[GFN1-xTB (tight binding)] niobium tungsten molybdenum sulfide NbW2MoS8 (#25): unit cell volume (Z = 1) = 204.0 Å³
[DFT (r2SCAN)] BeMg3Se2Te2 (#25): unit cell volume (Z = 1) = 217.3 Å³, volume per atom = 27.16 Å³
[DFT (PBE)] chalcopyrite CdSiAs2: volume of the conventional unit cell (Z = 4) = 396.6 Å³, volume per atom = 24.79 Å³
[DFT (PBE)] Be2Tm2Cr5B2 (C2/m): unit cell volume = 291.7 Å³, number of formula units Z = 2
[rev-vdW-DF2] strontium magnesium fluoride SrMgF4 (#4): unit-cell volume = 966.2 Å³, number of atoms in the cell = 72
[DFT (PBEsol)] potassium niobium oxide K3NbO8 (#121): cell volume (24 atoms) = 351.4 Å³
[DFT (r2SCAN)] InAuS (R-3m): conventional cell volume (hexagonal axes) = 888.0 Å³, number of formula units Z = 12
[DFT (PBEsol)] cadmium arsenide CdAs2 (#33): unit-cell volume = 324.3 Å³, number of formula units Z = 4